double perovskite LiLa2NbO6
functional: r2SCAN
lowest zone-center optical phonon frequency (negative if imaginary): 69.44 1/cm
average high-frequency dielectric constant: 4.588
directionally averaged long-wavelength refractive index: 2.142